Calculated properties

Compound & Space group & Case & Method & Remark & Result \\
\hline
Sc3GeSe2 & Immm & -3% uniaxial strain along [100] & HSE12 & - & lowest q = 0 optical phonon frequency ν$_{opt}$ (minus sign if imaginary) 109.8 cm-1 \\
tetragonal Cs$_{2}$ZrBr$_{5}$I & I4mm & +0.8% biaxial strain in the (100) plane & r2SCAN & - & lowest q = 0 optical phonon frequency ν$_{opt}$ (minus sign if imaginary) 20.88 cm-1; mean high-frequency relative permittivity 3.281; mean long-wavelength refractive index 1.812 \\
rhombohedral ordered Mg$_{0.2}$Cd$_{0.8}$Se & R3m & +1.2% biaxial strain in the (0001) plane & PBEsol & - & lowest q = 0 optical phonon frequency ν$_{opt}$ (minus sign if imaginary) 24.63 cm-1 \\
cubic IrRh$_{7}$ & Fm$\bar{3}$m & - & HSE06 & - & lowest q = 0 optical phonon frequency ν$_{opt}$ (minus sign if imaginary) 126.6 cm-1 \\
tetragonal RuSn$_{2}$ & I4/mcm & +1.6% biaxial strain in the (100) plane & PET-OMat-S (machine-learned potential) & - & lowest q = 0 optical phonon frequency ν$_{opt}$ (minus sign if imaginary) 81.01 cm-1 \\
monoclinic Ag$_{6}$AsPS$_{8}$ & Pm & - & PBEsol & - & lowest q = 0 optical phonon frequency ν$_{opt}$ (minus sign if imaginary) 27.59 cm-1 \\
trigonal In$_{7}$Sn$_{2}$ & P$\bar{3}$1m & - & r2SCAN & - & lowest q = 0 optical phonon frequency ν$_{opt}$ (minus sign if imaginary) 29.60 cm-1 \\
tetragonal ordered Mg$_{0.4}$Hg$_{0.6}$O & I4/mmm & - & MACE-MPA-0 (machine-learned potential) & - & lowest q = 0 optical phonon frequency ν$_{opt}$ (minus sign if imaginary) -61.00 cm-1 \\
monoclinic LaZrN$_{2}$I & P2$_{1}$/m & at 2 GPa & SevenNet-0+D3(BJ) (machine-learned potential) & doubtful: it relaxed to a cell whose proportions differ from the given one's by over 8% & lowest q = 0 optical phonon frequency ν$_{opt}$ (minus sign if imaginary) 43.84 cm-1 \\
tetragonal CuAu$_{2}$In & P4/mmm & - & PET-OMAD-S (machine-learned potential) & - & lowest q = 0 optical phonon frequency ν$_{opt}$ (minus sign if imaginary) 37.91 cm-1 \\
trigonal ordered Zn$_{0.5}$Hg$_{0.5}$Te & P3m1 & - & PBEsol & - & lowest q = 0 optical phonon frequency ν$_{opt}$ (minus sign if imaginary) 18.60 cm-1 \\
orthorhombic Sc$_{2}$HfN$_{2}$ & Immm & - & PBEsol & - & lowest q = 0 optical phonon frequency ν$_{opt}$ (minus sign if imaginary) 161.4 cm-1; electron-phonon coupling constant λ 0.365; mean free path of electrons at 300 K 5.902 nm \\